First-principles data

With r2SCAN meta-GGA, we obtain for AgZnAl [P3m1] a density of states at the Fermi level of 0.29 per eV per atom.
Calculations on 86.9Al2O3·13.1HfO2 glass with r2SCAN meta-GGA (remark: a learned potential made the glass) yield an ε_s of 9.624.
With r2SCAN meta-GGA, we obtain for sodium trifluorocuprate (NaCuF3) [P21/c] (remark: elastically unstable) an elastic stiffness C11 of 99.8 GPa, an elastic stiffness C12 of 64.1 GPa, an elastic stiffness C13 of 40.0 GPa, an elastic stiffness C22 of 124 GPa, an elastic stiffness C23 of 40.5 GPa and an elastic stiffness C33 of 83.3 GPa.
Calculations on electrons in the conduction band of Mo2Se3S [P3m1] with HSE06 with spin–orbit coupling yield a Seebeck coefficient at 900 K and a carrier concentration of 1e+18 cm⁻³ of -683 μV/K, a Seebeck coefficient at 900 K and a carrier concentration of 1e+19 cm⁻³ of -496 μV/K, a Seebeck coefficient at 900 K and a carrier concentration of 1e+20 cm⁻³ of -303 μV/K and a Seebeck coefficient at 900 K and a carrier concentration of 1e+21 cm⁻³ of -139 μV/K.
With DFT (PBEsol), we obtain for BaSrSiO4 [P212121] a mass per unit volume of 5.18 g/cc.
With r2SCAN meta-GGA, we obtain for YPdF5 [P-1] a rigidity modulus of 17.9 GPa, an E of 43.7 GPa, a Poisson's ratio of 0.22, a mass per unit volume of 4.19 g/cc, a modulus of hydrostatic compression of 18.8 GPa and a universal anisotropy index (5G_V/G_R + K_V/K_R − 6) of 9.1.
Calculations on NiRh3B2 [Ibam] with r2SCAN meta-GGA yield a formation energy of -0.28 eV per atom.
Calculations on Ag2FeSiS4 [Pc] (spins parallel) with r2SCAN meta-GGA yield a calculated energy gap of 0.49 eV.
With r²SCAN+rVV10, we obtain for C6H6AgBF4N4 [Pc] a bulk modulus K of 17 GPa.
With PET-OMAD-S (machine-learned potential), we obtain for Y2CuAl [Fm-3m] a lowest q = 0 optical phonon frequency ν_opt (minus sign if imaginary) of 61.56 cm⁻¹.
Calculations on the SrIr2As2 (001) surface [I4/mmm] (top layer half a layer of Sr, then As) with r2SCAN meta-GGA yield an electron work function of 1.74 eV.
Calculations on Mg5Rh2Zn5 [C2/m] with r2SCAN meta-GGA yield a density of states at the Fermi level of 0.40 per eV per atom.
With r2SCAN meta-GGA, we obtain for Sc4BBr3Cl2 [C2/m] a Fermi-level DOS projected onto Sc 3d orbitals (per eV per Sc atom) of 0.97, a Fermi-level DOS projected onto B 2p orbitals (per eV per B atom) of 0.050, a Fermi-level DOS projected onto Br 4p orbitals (per eV per Br atom) of 0.037 and a Fermi-level DOS projected onto Cl 3p orbitals (per eV per Cl atom) of 0.025.
With r2SCAN meta-GGA, we obtain for LaTi2N2 [Immm] a maximum local magnetic moment of 0.13 Bohr magnetons, a saturation magnetization of 0.00 T, a Fermi-level spin polarization magnitude of 0.00 % and an energetic preference for ferromagnetism over the lowest-lying alternative ordering of -8 meV per magnetic atom.
Calculations on hR24-WB3 [R-3m] with r2SCAN meta-GGA yield an EFG tensor eigenvalue V_zz for W of 7.04 ×10²¹ V/m², an electric field gradient asymmetry η at the tungsten nucleus of 0.00, an EFG tensor eigenvalue V_zz for B of 0.64 ×10²¹ V/m², an electric field gradient asymmetry η at the boron nucleus of 0.28, a size of the B NMR quadrupolar coupling C_Q of 0.630 MHz and a highest nuclear quadrupole resonance frequency of boron of 0.319 MHz.
With r²SCAN+rVV10, we obtain for C4H24Cl7LuN4 [Pba2] an occupation n_2p per N atom of 4.1, an occupied N 2p band centre relative to the VBM of -6.99 eV, an occupation n_1s per H atom of 0.6, an occupied H 1s band centre relative to the VBM of -5.87 eV, an occupation n_5d per Lu atom of 1.4 and an occupied Lu 5d band centre relative to the VBM of -1.42 eV.
With r²SCAN+rVV10, we obtain for a neutral N interstitial in Ti4P3 [I-43d] (28-atom cell, P-rich) a formation enthalpy of 1.04 eV.
Calculations on C18H20CuN6O10 [P-1] with r²SCAN+rVV10 yield a m*_h (5° off [110]) of 12 m0 and a m*_h (18° off [1−10]) of 20 m0.
Calculations on Ti substituting for Fe in FeVO4 [Pnc2] (1 in 4) with r²SCAN+rVV10 (remark: not the ground state) yield a net spin magnetic moment per cell of 14 Bohr magnetons and a largest local spin magnetic moment μ_spin of 3.922 Bohr magnetons.
With r2SCAN meta-GGA, we obtain for SrMnPdGe2 [I-4m2] a net spin moment of 0.00 μB per atom.
Calculations on HfSiCSn [P3m1] with MACE-MPA-0 (machine-learned potential) yield a formation energy of 0.47 eV per atom.
Calculations on SrPd6Sb4 [P-6m2] with r2SCAN meta-GGA yield a real permittivity ε′ at 633 nm of -6.1 and an optical dielectric constant (imaginary part, 633 nm) of 12.
With r2SCAN meta-GGA, we obtain for SnGeSi7C3 [Cm] (-4.5% (001) biaxial strain) a lattice parameter a of 12.88 Å, a b of 3.285 Å, a c of 8.625 Å, a mass per unit volume of 3.967 g/cc, a mean nearest-neighbour (NN) spacing of 2.009 Å and a minimum distance from C to its nearest neighbors of 1.837 Å.
With r²SCAN+rVV10, we obtain for Si0.66Al0.26Ba0.08O1.01N0.52 glass (remark: a learned potential made the glass; this method failed its lab check; its conductivities tend to be low) a 100 K thermal conductivity by the Allen-Feldman (AF) method of 0.396 W m⁻¹ K⁻¹, a 150 K thermal conductivity by the Allen-Feldman (AF) method of 0.602 W m⁻¹ K⁻¹, a 200 K thermal conductivity by the Allen-Feldman (AF) method of 0.754 W m⁻¹ K⁻¹, a 250 K thermal conductivity by the Allen-Feldman (AF) method of 0.867 W m⁻¹ K⁻¹, a 400 K thermal conductivity by the Allen-Feldman (AF) method of 1.07 W m⁻¹ K⁻¹ and a 500 K thermal conductivity by the Allen-Feldman (AF) method of 1.14 W m⁻¹ K⁻¹.
With EAM (force field), we obtain for AuAl [P-6m2] (remark: without LO-TO splitting) a highest phonon wavenumber at q = 0 (without LO–TO splitting) of 227 cm⁻¹.
With r2SCAN meta-GGA, we obtain for the G-phase Sc6Ni16Ge7 (100) surface a γ_surf of 1.86 J/m².
With DFT (PBEsol), we obtain for Sr2CdS3 [Immm] a formation energy of -1.61 eV per atom.
Calculations on As2S3 [C2/m] with r²SCAN with spin–orbit coupling (remark: The undoped crystal's own electrons and holes change the coefficient by 10 μV/K or more up to 10¹⁹ per cm³ at 900 K, and the second set's often at heavier doping and lower temperature too. Those values hang on the gap, and on giving electrons and holes the same relaxation time. r2SCAN usually makes a gap too narrow) yield a Seebeck coefficient along the maximum-conductivity direction at zero doping and T = 600 K of -446 μV/K, a Seebeck coefficient along the maximum-conductivity direction at zero doping and T = 900 K of -364 μV/K, an undoped Seebeck coefficient along the second-best conducting direction at 600 K of 86 μV/K, an undoped Seebeck coefficient along the second-best conducting direction at 900 K of -41 μV/K, a thermopower S at 600 K (undoped, direction of third-highest electrical conductivity) of 219 μV/K and a thermopower S at 900 K (undoped, direction of third-highest electrical conductivity) of 158 μV/K.
With r2SCAN meta-GGA, we obtain for LaRu2AsN [Cmcm] a CIELAB lightness of 78, a colour parameter a* of 0.00, a CIELAB b* of 4 and a metric chroma C*_ab of 4.
Calculations on the (100) surface of SrCu2Si2 [I4/mmm] (4.1 Å film) with r2SCAN meta-GGA yield a D(E) averaged from about 0.2 eV below to about 0.2 eV above E_F of 0.599 states/eV per atom.
Calculations on Zr8C5 [R-3m] with r2SCAN meta-GGA yield an occupation n_4d per Zr atom of 2.8, an E_F-referenced center of mass of the occupied Zr 4d partial DOS of -2.25 eV, an occupation n_2p per C atom of 3.3 and an E_F-referenced center of mass of the occupied C 2p partial DOS of -2.94 eV.
Calculations on Zr2FeRu5B2 [P4/mbm] with r2SCAN meta-GGA (remark: metallic, and in good metals electrons carry most of the heat) yield a Pugh's ratio B/G of 1.90, a longitudinal wave speed c_L of 6.61 km s⁻¹, a sound velocity v_T (shear mode) of 3.68 km s⁻¹, an average sound speed v_avg of 4.10 km s⁻¹, a Debye temp. of 516 K and a minimum lattice thermal conductivity κ_min of 1.4 W m⁻¹ K⁻¹.